First-principles data

Calculations on CaBiO2(NO3) (Imm2, No. 44) with r2SCAN+rVV10 yield a valence-band density-of-states effective mass of 10 mₑ, a valence band effective density of states Nv at 300 K of 8.2e+20 cm⁻³ and an energy separation ΔE to the next valence band of 0.13 eV.
Calculations on a B-site vacancy in Sr3B2S6 (C2/c, No. 15) with r2SCAN with HSE06 band edges (remark: further charges may be stable) yield a 0–0 transition energy for hole capture starting from charge state 0 of 1.71 eV, a relaxation energy for hole capture in charge state 0 of 1.38 eV, an average vibrational quantum for hole capture by a center of charge 0 of 18 meV, a lower bound on the Huang–Rhys factor S for hole capture in charge state 0 of 76.7 and a classical hole capture barrier (q = 0) of 0.02 eV.